According to r2SCAN with spin–orbit coupling, holes in AgAsS2 in R-3 has a S at carrier concentration 1e+18 cm⁻³ and T = 600 K of 769 μV K⁻¹, a S at carrier concentration 1e+19 cm⁻³ and T = 600 K of 570 μV K⁻¹, a S at carrier concentration 1e+20 cm⁻³ and T = 600 K of 372 μV K⁻¹ and a S at carrier concentration 1e+21 cm⁻³ and T = 600 K of 169 μV K⁻¹.

At the r2SCAN with spin–orbit coupling level, hole-type charge carriers in Sr3YRhO6 in R-3c (remark: The holes are so heavy that they may hop rather than move in bands, which the calculation assumes) shows a S at carrier concentration 1e+18 cm⁻³ and T = 600 K of 815 μV K⁻¹, a S at carrier concentration 1e+19 cm⁻³ and T = 600 K of 616 μV K⁻¹, a S at carrier concentration 1e+20 cm⁻³ and T = 600 K of 418 μV K⁻¹ and a S at carrier concentration 1e+21 cm⁻³ and T = 600 K of 218 μV K⁻¹.

At the HSE06 with spin–orbit coupling level, hole-type charge carriers in AgSn2As3 in Cc shows a S at carrier concentration 1e+18 cm⁻³ and T = 600 K of -18 μV K⁻¹, a S at carrier concentration 1e+19 cm⁻³ and T = 600 K of 97 μV K⁻¹, a S at carrier concentration 1e+20 cm⁻³ and T = 600 K of 123 μV K⁻¹ and a S at carrier concentration 1e+21 cm⁻³ and T = 600 K of 48 μV K⁻¹.

At the r2SCAN with spin–orbit coupling level, electron carriers in perovskite KMgF3 shows a S at carrier concentration 1e+18 cm⁻³ and T = 600 K of -499 μV K⁻¹, a S at carrier concentration 1e+19 cm⁻³ and T = 600 K of -303 μV K⁻¹ and a S at carrier concentration 1e+20 cm⁻³ and T = 600 K of -128 μV K⁻¹.

According to HSE06 with spin–orbit coupling, electron carriers in CdO in P3m1 has a S at carrier concentration 1e+18 cm⁻³ and T = 600 K of -354 μV K⁻¹, a S at carrier concentration 1e+19 cm⁻³ and T = 600 K of -172 μV K⁻¹ and a S at carrier concentration 1e+20 cm⁻³ and T = 600 K of -54 μV K⁻¹.

According to r2SCAN with spin–orbit coupling, holes in Ca3VN3 in Cmcm (remark: The undoped crystal's own electrons and holes change the coefficient by 10 μV/K or more up to 10¹⁹ per cm³ at 900 K, and the second set's often at heavier doping and lower temperature too. Those values hang on the gap, and on giving electrons and holes the same relaxation time. r2SCAN usually makes a gap too narrow. HSE06 gives these bands a gap of 1.89 eV) has a S at carrier concentration 1e+18 cm⁻³ and T = 600 K of 774 μV K⁻¹, a S at carrier concentration 1e+19 cm⁻³ and T = 600 K of 577 μV K⁻¹, a S at carrier concentration 1e+20 cm⁻³ and T = 600 K of 378 μV K⁻¹ and a S at carrier concentration 1e+21 cm⁻³ and T = 600 K of 172 μV K⁻¹.

According to r2SCAN with spin–orbit coupling, electrons in Zn5Se4S in R3m has a S at carrier concentration 1e+18 cm⁻³ and T = 600 K of -338 μV K⁻¹, a S at carrier concentration 1e+19 cm⁻³ and T = 600 K of -157 μV K⁻¹ and a S at carrier concentration 1e+20 cm⁻³ and T = 600 K of -46 μV K⁻¹.

At the r2SCAN with spin–orbit coupling level, electron carriers in K2U2O7 in P2_1/c shows a S at carrier concentration 1e+18 cm⁻³ and T = 600 K of -678 μV K⁻¹, a S at carrier concentration 1e+19 cm⁻³ and T = 600 K of -480 μV K⁻¹, a S at carrier concentration 1e+20 cm⁻³ and T = 600 K of -282 μV K⁻¹ and a S at carrier concentration 1e+21 cm⁻³ and T = 600 K of -91 μV K⁻¹.

According to HSE06 with spin–orbit coupling, holes in Ca2LaAgSe4 in P2/m has a S at carrier concentration 1e+18 cm⁻³ and T = 600 K of 709 μV K⁻¹, a S at carrier concentration 1e+19 cm⁻³ and T = 600 K of 511 μV K⁻¹, a S at carrier concentration 1e+20 cm⁻³ and T = 600 K of 318 μV K⁻¹ and a S at carrier concentration 1e+21 cm⁻³ and T = 600 K of 149 μV K⁻¹.

At the r2SCAN with spin–orbit coupling level, electrons in CaLaAgF6 in P3 shows a S at carrier concentration 1e+18 cm⁻³ and T = 600 K of -544 μV K⁻¹, a S at carrier concentration 1e+19 cm⁻³ and T = 600 K of -347 μV K⁻¹, a S at carrier concentration 1e+20 cm⁻³ and T = 600 K of -164 μV K⁻¹ and a S at carrier concentration 1e+21 cm⁻³ and T = 600 K of -46 μV K⁻¹.

At the HSE06 with spin–orbit coupling level, electron carriers in Tl2C2O4 in P2_1/c shows a S at carrier concentration 1e+18 cm⁻³ and T = 600 K of -723 μV K⁻¹, a S at carrier concentration 1e+19 cm⁻³ and T = 600 K of -525 μV K⁻¹, a S at carrier concentration 1e+20 cm⁻³ and T = 600 K of -330 μV K⁻¹ and a S at carrier concentration 1e+21 cm⁻³ and T = 600 K of -154 μV K⁻¹.

At the r2SCAN with spin–orbit coupling level, electron carriers in BaTeO3 in P2_1/m shows a S at carrier concentration 1e+18 cm⁻³ and T = 600 K of -712 μV K⁻¹, a S at carrier concentration 1e+19 cm⁻³ and T = 600 K of -514 μV K⁻¹, a S at carrier concentration 1e+20 cm⁻³ and T = 600 K of -315 μV K⁻¹ and a S at carrier concentration 1e+21 cm⁻³ and T = 600 K of -117 μV K⁻¹.

According to r2SCAN with spin–orbit coupling, electrons in BiIrSe in P213 (remark: The undoped crystal's own electrons and holes change the coefficient by 10 μV/K or more up to 10¹⁸ per cm³ at 600 K and up to 10¹⁹ at 900 K, and the second set's often at heavier doping and lower temperature too. Those values hang on the gap, and on giving electrons and holes the same relaxation time. r2SCAN usually makes a gap too narrow. HSE06 gives these bands a gap of 1.00 eV) has a S at carrier concentration 1e+18 cm⁻³ and T = 600 K of -551 μV K⁻¹, a S at carrier concentration 1e+19 cm⁻³ and T = 600 K of -430 μV K⁻¹, a S at carrier concentration 1e+20 cm⁻³ and T = 600 K of -244 μV K⁻¹ and a S at carrier concentration 1e+21 cm⁻³ and T = 600 K of -114 μV K⁻¹.

At the r2SCAN with spin–orbit coupling level, hole-type charge carriers in MgAl2Se4 in I-4 shows a S at carrier concentration 1e+18 cm⁻³ and T = 600 K of 774 μV K⁻¹, a S at carrier concentration 1e+19 cm⁻³ and T = 600 K of 575 μV K⁻¹, a S at carrier concentration 1e+20 cm⁻³ and T = 600 K of 378 μV K⁻¹ and a S at carrier concentration 1e+21 cm⁻³ and T = 600 K of 191 μV K⁻¹.

According to HSE06 with spin–orbit coupling, hole-type charge carriers in BaMgAsF in P4/nmm has a S at carrier concentration 1e+18 cm⁻³ and T = 600 K of 650 μV K⁻¹, a S at carrier concentration 1e+19 cm⁻³ and T = 600 K of 452 μV K⁻¹, a S at carrier concentration 1e+20 cm⁻³ and T = 600 K of 261 μV K⁻¹ and a S at carrier concentration 1e+21 cm⁻³ and T = 600 K of 96 μV K⁻¹.

According to HSE06 with spin–orbit coupling, electron carriers in Hg2As3Br in C2/c has a S at carrier concentration 1e+18 cm⁻³ and T = 600 K of -543 μV K⁻¹, a S at carrier concentration 1e+19 cm⁻³ and T = 600 K of -348 μV K⁻¹, a S at carrier concentration 1e+20 cm⁻³ and T = 600 K of -172 μV K⁻¹ and a S at carrier concentration 1e+21 cm⁻³ and T = 600 K of -51 μV K⁻¹.

At the HSE06 with spin–orbit coupling level, holes in Y3AlO6 in R-3 shows a S at carrier concentration 1e+18 cm⁻³ and T = 600 K of 767 μV K⁻¹, a S at carrier concentration 1e+19 cm⁻³ and T = 600 K of 569 μV K⁻¹, a S at carrier concentration 1e+20 cm⁻³ and T = 600 K of 371 μV K⁻¹ and a S at carrier concentration 1e+21 cm⁻³ and T = 600 K of 178 μV K⁻¹.

According to r2SCAN with spin–orbit coupling, electrons in C14 HfAl2 in P63/mmc (remark: The undoped crystal's own electrons and holes change the coefficient by 10 μV/K or more up to 10²¹ per cm³ at 300 K, up to 10²¹ at 600 K and up to 10²¹ at 900 K, and the second set's often at heavier doping and lower temperature too. Those values hang on the overlap, and on giving electrons and holes the same relaxation time. HSE06 gives these bands no gap) has a S at carrier concentration 1e+18 cm⁻³ and T = 600 K of -5 μV K⁻¹, a S at carrier concentration 1e+20 cm⁻³ and T = 600 K of -9 μV K⁻¹ and a S at carrier concentration 1e+21 cm⁻³ and T = 600 K of -36 μV K⁻¹.

At the r2SCAN with spin–orbit coupling level, hole-type charge carriers in Sb2OTe2 in C2/m (remark: The undoped crystal's own electrons and holes change the coefficient by 10 μV/K or more up to 10¹⁹ per cm³ at 300 K, up to 10²⁰ at 600 K and up to 10²⁰ at 900 K, and the second set's often at heavier doping and lower temperature too. Those values, of which some even have their sign reversed, hang on the gap, and on giving electrons and holes the same relaxation time. r2SCAN usually makes a gap too narrow. HSE06 gives these bands a gap of 0.35 eV) shows a S at carrier concentration 1e+18 cm⁻³ and T = 600 K of -96 μV K⁻¹, a S at carrier concentration 1e+19 cm⁻³ and T = 600 K of -52 μV K⁻¹, a S at carrier concentration 1e+20 cm⁻³ and T = 600 K of 189 μV K⁻¹ and a S at carrier concentration 1e+21 cm⁻³ and T = 600 K of 80 μV K⁻¹.

At the HSE06 with spin–orbit coupling level, electron carriers in KMgSb in P4/nmm shows a S at carrier concentration 1e+18 cm⁻³ and T = 600 K of -480 μV K⁻¹, a S at carrier concentration 1e+19 cm⁻³ and T = 600 K of -287 μV K⁻¹, a S at carrier concentration 1e+20 cm⁻³ and T = 600 K of -134 μV K⁻¹ and a S at carrier concentration 1e+21 cm⁻³ and T = 600 K of -84 μV K⁻¹.

At the HSE06 with spin–orbit coupling level, holes in Ga4SnS7 in Pc shows a S at carrier concentration 1e+18 cm⁻³ and T = 600 K of 664 μV K⁻¹, a S at carrier concentration 1e+19 cm⁻³ and T = 600 K of 466 μV K⁻¹, a S at carrier concentration 1e+20 cm⁻³ and T = 600 K of 272 μV K⁻¹ and a S at carrier concentration 1e+21 cm⁻³ and T = 600 K of 102 μV K⁻¹.

At the r2SCAN with spin–orbit coupling level, electron carriers in Ca4Hf4O11 in Pm (remark: The undoped crystal's own electrons and holes change the coefficient by 10 μV/K or more up to 10¹⁸ per cm³ at 900 K, and the second set's often at heavier doping and lower temperature too. Those values hang on the gap, and on giving electrons and holes the same relaxation time. r2SCAN usually makes a gap too narrow. HSE06 gives these bands a gap of 1.52 eV) shows a S at carrier concentration 1e+18 cm⁻³ and T = 600 K of -606 μV K⁻¹, a S at carrier concentration 1e+19 cm⁻³ and T = 600 K of -409 μV K⁻¹, a S at carrier concentration 1e+20 cm⁻³ and T = 600 K of -221 μV K⁻¹ and a S at carrier concentration 1e+21 cm⁻³ and T = 600 K of -89 μV K⁻¹.

At the r2SCAN with spin–orbit coupling level, electrons in AgGa2AsSe2 in I-4m2 (remark: The undoped crystal's own electrons and holes change the coefficient by 10 μV/K or more up to 10¹⁸ per cm³ at 600 K and up to 10¹⁸ at 900 K, and the second set's often at heavier doping and lower temperature too. Those values hang on the gap, and on giving electrons and holes the same relaxation time. r2SCAN usually makes a gap too narrow. HSE06 gives these bands a gap of 0.84 eV) shows a S at carrier concentration 1e+18 cm⁻³ and T = 600 K of -243 μV K⁻¹ and a S at carrier concentration 1e+19 cm⁻³ and T = 600 K of -112 μV K⁻¹.

According to r2SCAN with spin–orbit coupling, hole-type charge carriers in Sc2S3 in P-1 has a S at carrier concentration 1e+18 cm⁻³ and T = 600 K of 616 μV K⁻¹, a S at carrier concentration 1e+19 cm⁻³ and T = 600 K of 419 μV K⁻¹, a S at carrier concentration 1e+20 cm⁻³ and T = 600 K of 232 μV K⁻¹ and a S at carrier concentration 1e+21 cm⁻³ and T = 600 K of 85 μV K⁻¹.

At the r2SCAN with spin–orbit coupling level, holes in Ca3Si2O7 in Ima2 (remark: The holes are so heavy that they may hop rather than move in bands, which the calculation assumes) shows a S at carrier concentration 1e+18 cm⁻³ and T = 600 K of 807 μV K⁻¹, a S at carrier concentration 1e+19 cm⁻³ and T = 600 K of 608 μV K⁻¹, a S at carrier concentration 1e+20 cm⁻³ and T = 600 K of 410 μV K⁻¹ and a S at carrier concentration 1e+21 cm⁻³ and T = 600 K of 213 μV K⁻¹.

At the HSE06 with spin–orbit coupling level, hole-type charge carriers in LaYO3 in Imma shows a S at carrier concentration 1e+18 cm⁻³ and T = 600 K of 696 μV K⁻¹, a S at carrier concentration 1e+19 cm⁻³ and T = 600 K of 498 μV K⁻¹, a S at carrier concentration 1e+20 cm⁻³ and T = 600 K of 309 μV K⁻¹ and a S at carrier concentration 1e+21 cm⁻³ and T = 600 K of 165 μV K⁻¹.

According to HSE06 with spin–orbit coupling, electron carriers in BaTiO3 in P2_1/m has a S at carrier concentration 1e+18 cm⁻³ and T = 600 K of -575 μV K⁻¹, a S at carrier concentration 1e+19 cm⁻³ and T = 600 K of -379 μV K⁻¹, a S at carrier concentration 1e+20 cm⁻³ and T = 600 K of -206 μV K⁻¹ and a S at carrier concentration 1e+21 cm⁻³ and T = 600 K of -104 μV K⁻¹.

At the r2SCAN with spin–orbit coupling level, hole-type charge carriers in SrCa3S4 in Cmmm shows a S at carrier concentration 1e+18 cm⁻³ and T = 600 K of 649 μV K⁻¹, a S at carrier concentration 1e+19 cm⁻³ and T = 600 K of 452 μV K⁻¹, a S at carrier concentration 1e+20 cm⁻³ and T = 600 K of 263 μV K⁻¹ and a S at carrier concentration 1e+21 cm⁻³ and T = 600 K of 112 μV K⁻¹.

At the r2SCAN with spin–orbit coupling level, hole-type charge carriers in alpha-V2O5 in Pmmn shows a S at carrier concentration 1e+18 cm⁻³ and T = 600 K of 796 μV K⁻¹, a S at carrier concentration 1e+19 cm⁻³ and T = 600 K of 597 μV K⁻¹, a S at carrier concentration 1e+20 cm⁻³ and T = 600 K of 400 μV K⁻¹ and a S at carrier concentration 1e+21 cm⁻³ and T = 600 K of 211 μV K⁻¹.

According to HSE06 with spin–orbit coupling, electrons in C6H5O3PSn in Cc has a S at carrier concentration 1e+18 cm⁻³ and T = 600 K of -744 μV K⁻¹, a S at carrier concentration 1e+19 cm⁻³ and T = 600 K of -545 μV K⁻¹, a S at carrier concentration 1e+20 cm⁻³ and T = 600 K of -347 μV K⁻¹ and a S at carrier concentration 1e+21 cm⁻³ and T = 600 K of -150 μV K⁻¹.

At the r2SCAN with spin–orbit coupling level, electron carriers in AsTe in P-3m1 (remark: The undoped crystal's own electrons and holes change the coefficient by 10 μV/K or more up to 10²⁰ per cm³ at 300 K, up to 10²⁰ at 600 K and up to 10²⁰ at 900 K, and the second set's often at heavier doping and lower temperature too. Those values hang on the overlap, and on giving electrons and holes the same relaxation time. r2SCAN can close a real gap) shows a S at carrier concentration 1e+20 cm⁻³ and T = 600 K of -87 μV K⁻¹ and a S at carrier concentration 1e+21 cm⁻³ and T = 600 K of -77 μV K⁻¹.

According to HSE06 with spin–orbit coupling, hole-type charge carriers in Ca2AlSbO6 in P2_1/c has a S at carrier concentration 1e+18 cm⁻³ and T = 600 K of 787 μV K⁻¹, a S at carrier concentration 1e+19 cm⁻³ and T = 600 K of 589 μV K⁻¹, a S at carrier concentration 1e+20 cm⁻³ and T = 600 K of 392 μV K⁻¹ and a S at carrier concentration 1e+21 cm⁻³ and T = 600 K of 205 μV K⁻¹.